First-principles data

When Na₂MgIn₄ (space group I4/mmm) is calculated with r2SCAN, the magnetization M is 0.00 μ_B/atom.

When Cs₂AgCuO₂ (space group C2/m) is calculated with r²SCANh, the magnetization M is 0.00 μ_B/atom.

When K2TeSe (space group P3m1) is calculated with r²SCAN+rVV10, the magnetization M is 0.00 μ_B/atom.

We ran r2SCAN on lead(II) molybdate (space group Pmn2₁) and found that its magnetization M is 0.00 μ_B/atom.

When LiPbF₃ (space group R3c) is calculated with r2SCAN, the magnetization M is 0.00 μ_B/atom.

We ran r²SCAN+U on Sr₂Co₂O₅ (space group Pmmm) and found that its magnetization M is 0.00 μ_B/atom.

We ran r2SCAN on KBiTi₂O₆ (space group I4mm) and found that its magnetization M is 0.00 μ_B/atom.

When Ti₂(CN₂)N₂ (space group P3̄m1) is calculated with r2SCAN, the magnetization M is 0.00 μ_B/atom.

We ran r2SCAN on Zr₂Cu₂Ga (space group P4/mbm) and found that its magnetization M is 0.00 μ_B/atom.

We ran r²SCAN+rVV10 on La₃Ga (space group Pm3̄m) and found that its magnetization M is 0.00 μ_B/atom.

When BaBe₃O₄H (space group Pmn2₁) is calculated with r2SCAN, the magnetization M is 0.00 μ_B/atom.

When caesium phosphate (space group I4̄2m) is calculated with r2SCAN, the magnetization M is 0.00 μ_B/atom.

When cubic antiperovskite Mg₃SbN is calculated with r2SCAN, the magnetization M is 0.00 μ_B/atom.

We ran r²SCAN+rVV10 on BiTiSbO₆ (space group P312) and found that its magnetization M is 0.00 μ_B/atom.

When Cs₂Pb₂ClF₅ (space group Imm2) is calculated with r²SCAN+rVV10, the magnetization M is 0.00 μ_B/atom.

We ran r²SCAN+rVV10 on RbPdSb (space group Cmcm) and found that its magnetization M is 0.00 μ_B/atom.